Simulation summary

According to r2SCAN+rVV10, FePd(100) on a NiSi2(110) substrate has a work of separation of 3.38 J/m², a shortest distance across of 2.50 Å and a contact potential of -0.50 eV. According to r2SCAN+rVV10, ZnCl2(010) on a monoclinic Ga2O3(100) substrate has a work of separation of 0.479 J/m², a shortest distance across of 2.09 Å and an interface dipole of 1.28 eV. According to r2SCAN+rVV10, Fm-3m AgCl(100) on I4/mmm Sr2TiO4(001) has a work of separation of 1.10 J/m², a shortest distance across of 2.36 Å and an interface dipole of 2.34 eV. According to r2SCAN+rVV10, Ir(111) on a ZrN(100) substrate has a work of separation of 3.72 J/m², a shortest distance across of 2.70 Å and a contact potential of 3.49 eV. According to r2SCAN+rVV10, KF(100) on a GdNbO4(110) substrate has a work of separation of 0.770 J/m², a shortest distance across of 2.27 Å and an interface dipole of -1.19 eV. At the r2SCAN+rVV10 level, Cs2S(100) on a ZnSiAs2(100) substrate shows a work of separation of 0.271 J/m², a shortest distance across of 3.70 Å and an interface dipole of -1.68 eV. According to r2SCAN+rVV10, HoAs(100) on a Nb2Se(001) substrate has a work of separation of 0.96 J/m², a shortest distance across of 2.86 Å and a contact potential of 0.35 eV. At the r2SCAN+rVV10 level, HfTe3(001) on a GaGeTe(0001) substrate (remark: this method failed a lab check: work of separation) shows a work of separation of 0.253 J/m². According to r2SCAN+rVV10, Cu(100) on an Y3Ge5(011) substrate has a work of separation of 2.36 J/m², a shortest distance across of 2.40 Å and a contact potential of 0.176 eV. According to r2SCAN+rVV10, Au(111) on top of lithium niobate-structured LiTaO3(10−10) (remark: this method failed a lab check: a work of adhesion's change between two substrates) has a work of separation of 0.58 J/m², a work of adhesion (at most twice the metal's surface energy) of 0.58 J/m² and a contact angle of 122 degrees. At the r2SCAN+rVV10 level, K2PdCl4(001) on a cubic C(100) substrate shows a work of separation of 0.202 J/m², a shortest distance across of 3.19 Å and an interface dipole of -0.588 eV. According to r2SCAN+rVV10, Cu(001) on top of In2O3(0001) (corundum type) (remark: this method failed a lab check: a work of adhesion's change between two substrates) has a work of separation of 1.46 J/m², a work of adhesion (at most twice the metal's surface energy) of 1.46 J/m² and a contact angle of 106 degrees.